Calculated properties

crystal  symmetry  functional  remark  result
GdNi$_{2}$O$_{4}$  C2/c, #15  r2SCAN+U  -  elastic constant (C46) 9.0 GPa
Y$_{2}$Ni$_{2}$Zn$_{3}$  C2/m, #12  r2SCAN  -  elastic constant (C44) 72.4 GPa; elastic constant (C55) 44.0 GPa; elastic constant (C66) 32.5 GPa; elastic constant (C15) 5.2 GPa; elastic constant (C25) -2.0 GPa; elastic constant (C35) 12.0 GPa
CaPdAl2  Cmcm  r2SCAN  -  elastic constant (C44) 32.4 GPa; elastic constant (C55) 67.2 GPa; elastic constant (C66) 36.3 GPa
Mg$_{10}$FeO$_{11}$  P-1, #2  r2SCAN+U  -  elastic constant (C44) 140 GPa; elastic constant (C55) 125 GPa; elastic constant (C66) 122 GPa; elastic constant (C14) -6.2 GPa; elastic constant (C15) -16.1 GPa; elastic constant (C16) -11.7 GPa
CeCoAl  C2/m, #12  r2SCAN  -  elastic constant (C46) 0.8 GPa
DyIrGe$_{2}$  Immm, #71  r2SCAN  -  elastic constant (C44) 71.6 GPa; elastic constant (C55) 38.9 GPa; elastic constant (C66) 62.5 GPa
CuPd$_{2}$F$_{11}$  Ibam, #72  r2SCAN+rVV10  elastically unstable  elastic constant (C44) -2.6 GPa; elastic constant (C55) 11.6 GPa; elastic constant (C66) 11.0 GPa
MgTeO$_{4}$  P2$_{1}$/c, #14  r2SCAN  -  elastic constant (C46) -43.9 GPa
Pb4Zr3TiO12  Pm  r2SCAN  -  elastic constant (C44) 55.2 GPa; elastic constant (C55) 69.3 GPa; elastic constant (C66) 59.5 GPa; elastic constant (C15) 15.9 GPa; elastic constant (C25) 10.5 GPa; elastic constant (C35) 15.4 GPa
BaTeS$_{2}$  Imm2, #44  r2SCAN+rVV10 and r2SCAN  -  elastic constant (C11) 46.4 GPa; elastic constant (C12) 22.3 GPa; elastic constant (C13) 30.0 GPa; elastic constant (C22) 64.9 GPa; elastic constant (C23) 13.0 GPa; elastic constant (C33) 28.9 GPa
CoTa$_{2}$F$_{12}$  P-1, #2  r2SCAN+U+rVV10  -  elastic constant (C11) 43.1 GPa; elastic constant (C12) 13.2 GPa; elastic constant (C13) 12.4 GPa; elastic constant (C22) 62.7 GPa; elastic constant (C23) 18.3 GPa; elastic constant (C33) 38.7 GPa
Bi$_{2}$MgFeO$_{6}$  R3, #146  r2SCAN+U  -  elastic constant (C15) 1.6 GPa
CaIrZnSn  Amm2, #38  r2SCAN  -  elastic constant (C44) 27.2 GPa; elastic constant (C55) 32.2 GPa; elastic constant (C66) 61.8 GPa
Ca$_{3}$Ga$_{2}$  Immm, #71  r2SCAN  -  elastic constant (C44) 14.5 GPa; elastic constant (C55) 38.1 GPa; elastic constant (C66) 23.8 GPa
Ba$_{3}$Ca$_{4}$Ag$_{4}$  Immm, #71  r2SCAN  -  elastic constant (C11) 28.2 GPa; elastic constant (C12) 18.2 GPa; elastic constant (C13) 21.2 GPa; elastic constant (C22) 32.8 GPa; elastic constant (C23) 17.3 GPa; elastic constant (C33) 32.7 GPa
C$_{12}$H$_{10}$Br$_{2}$CdN$_{4}$S$_{2}$  C2/c, #15  r2SCAN+rVV10  -  elastic constant (C46) 1.0 GPa
CaFeOSe  Cmc2$_{1}$, #36  r2SCAN  -  elastic constant (C44) 23.7 GPa; elastic constant (C55) 27.0 GPa; elastic constant (C66) 43.0 GPa
MgTi2Si4O12  P1  r2SCAN+U  -  elastic constant (C11) 260 GPa; elastic constant (C12) 82.8 GPa; elastic constant (C13) 79.4 GPa; elastic constant (C22) 223 GPa; elastic constant (C23) 80.0 GPa; elastic constant (C33) 212 GPa
C$_{8}$H$_{14}$O$_{8}$  P-1, #2  r2SCAN+rVV10  -  elastic constant (C24) -0.6 GPa; elastic constant (C25) 3.0 GPa; elastic constant (C26) -6.9 GPa; elastic constant (C34) -0.9 GPa; elastic constant (C35) 0.8 GPa; elastic constant (C36) -0.8 GPa
VO(SeO$_{4}$)  C2/c, #15  r2SCAN  -  elastic constant (C44) 55.4 GPa; elastic constant (C55) 104 GPa; elastic constant (C66) 43.3 GPa; elastic constant (C15) 29.7 GPa; elastic constant (C25) -6.1 GPa; elastic constant (C35) -59.5 GPa
MgHfWO$_{6}$  P4$_{2}$nm, #102  r2SCAN  -  elastic constant (C11) 250 GPa; elastic constant (C12) 163 GPa; elastic constant (C13) 116 GPa; elastic constant (C33) 392 GPa; elastic constant (C44) 89.8 GPa; elastic constant (C66) 180 GPa
orthorhombic La2CoO4  Cmce  r2SCAN+U  -  elastic constant (C44) 65.1 GPa; elastic constant (C55) 80.0 GPa; elastic constant (C66) 61.1 GPa
YAuTe2  Cm  r2SCAN+rVV10  -  elastic constant (C44) 7.1 GPa; elastic constant (C55) 13.9 GPa; elastic constant (C66) 17.0 GPa; elastic constant (C15) 11.1 GPa; elastic constant (C25) 2.8 GPa; elastic constant (C35) -7.9 GPa
CaRu4Si2  Cmmm  r2SCAN  -  elastic constant (C11) 333 GPa; elastic constant (C12) 112 GPa; elastic constant (C13) 99.2 GPa; elastic constant (C22) 294 GPa; elastic constant (C23) 112 GPa; elastic constant (C33) 328 GPa
Sr$_{2}$IrSi  R3m, #160  r2SCAN+rVV10  -  elastic constant (C11) 81.6 GPa; elastic constant (C12) 47.1 GPa; elastic constant (C13) 10.9 GPa; elastic constant (C33) 49.3 GPa; elastic constant (C44) 3.9 GPa; elastic constant (C14) 1.8 GPa
NiRhAl2  Pmma  r2SCAN  -  elastic constant (C11) 346 GPa; elastic constant (C12) 146 GPa; elastic constant (C13) 87.5 GPa; elastic constant (C22) 301 GPa; elastic constant (C23) 145 GPa; elastic constant (C33) 341 GPa
Ba2AuZn2  C2/m  r2SCAN  -  elastic constant (C44) 10.7 GPa; elastic constant (C55) 10.2 GPa; elastic constant (C66) 9.7 GPa; elastic constant (C15) -3.0 GPa; elastic constant (C25) -1.8 GPa; elastic constant (C35) -5.9 GPa
Na$_{3}$Ni$_{2}$RuO$_{6}$  C2/m, #12  r2SCAN+U  -  elastic constant (C44) 63.3 GPa; elastic constant (C55) 64.3 GPa; elastic constant (C66) 82.4 GPa; elastic constant (C15) -9.2 GPa; elastic constant (C25) 11.3 GPa; elastic constant (C35) 1.5 GPa
CdC$_{2}$O$_{2}$N$_{2}$H$_{6}$I$_{2}$  P-1, #2  r2SCAN+rVV10  -  elastic constant (C44) 11.4 GPa; elastic constant (C55) 4.5 GPa; elastic constant (C66) 8.7 GPa; elastic constant (C14) 2.3 GPa; elastic constant (C15) -1.4 GPa; elastic constant (C16) -3.1 GPa
BiAlO$_{3}$  Pcca, #54  r2SCAN  -  elastic constant (C11) 200 GPa; elastic constant (C12) 75.2 GPa; elastic constant (C13) 43.1 GPa; elastic constant (C22) 203 GPa; elastic constant (C23) 86.5 GPa; elastic constant (C33) 121 GPa
Eu$_{3}$AuO$_{6}$  P-1, #2  r2SCAN  -  elastic constant (C44) 51.0 GPa; elastic constant (C55) 73.4 GPa; elastic constant (C66) 51.5 GPa; elastic constant (C14) 2.7 GPa; elastic constant (C15) -9.3 GPa; elastic constant (C16) -3.9 GPa
M-type gadolinium orthotantalate  C2/c, #15  r2SCAN  -  elastic constant (C11) 278 GPa; elastic constant (C12) 81.2 GPa; elastic constant (C13) 141 GPa; elastic constant (C22) 231 GPa; elastic constant (C23) 103 GPa; elastic constant (C33) 289 GPa